DFT results

MgY2ScC (space group #123) was studied in r²SCAN+SOC, where its unit-cell volume equals 115.2 Å³, its number of formula units Z equals 1 and its volume per atom equals 23.03 Å³. Cs5CuSbAs (space group #160) was studied in r²SCAN+D3(BJ)-ATM, where its unit-cell volume (hexagonal axes) equals 983.3 Å³ and its number of formula units Z equals 3. Ti3VIn2 (space group #38) was studied in DFT (PBEsol), where its unit-cell volume equals 207.0 Å³ and its number of atoms in the cell equals 12. Within r2SCAN meta-GGA, SrCa5Ir2O12 (space group #1) is found to have a unit-cell volume of 286.0 Å³, a number of formula units Z of 1 and a volume per atom of 14.30 Å³. Within r²SCAN+U, CsCoO2 (space group #9) is found to have a unit-cell volume (16 atoms) of 288.8 Å³. Within optPBE-vdW, carbon monoxide (space group #216) is found to have a unit-cell volume (Z = 4) of 84.64 Å³. Within r2SCAN meta-GGA, MgCu3Al2 (space group #123) is found to have a unit-cell volume (Z = 1) of 81.72 Å³. Within MACE-MPA-0 (machine-learned potential), Ca5ZnO6 (space group #10) is found to have a unit-cell volume (12 atoms) of 161.3 Å³ and a volume per atom of 13.45 Å³.